Cu2SiSe1.875S1.125 in Cc, random alloy by HSE06 -> gaps to the conduction edge at other points (zone-boundary point k = (0, 1, 0)) 2.00 eV, gaps to the conduction edge at other points (near k = (0.6, 0, −0.59)) 2.14 eV, gaps to the conduction edge at other points (zone-boundary point k = (0.5, 0.5, −0.5)) 2.23 eV
CuGa0.25Al0.75Te2 in I-42d, No. 122, random mixed crystal by HSE06 -> gaps to the conduction edge at other points (zone-boundary point k = (0.5, 0.5, 0)) 2.03 eV, gaps to the conduction edge at other points (near k = (0.06, 0, 1)) 2.04 eV